- Na2HgSiS3Se (#8): HSE06 computed min. direct gap 2.630 eV
- W3Se2Te4 (#187), -1% equibiaxial strain in (0001): N12-SX computed min. direct gap 0.828 eV
- calcium peroxide (#71), -1.5% equibiaxial strain in (100): HSE06 computed min. direct gap 4.664 eV
- Sb4Se2S3 (#15): r²SCAN-L computed min. direct gap 0.677 eV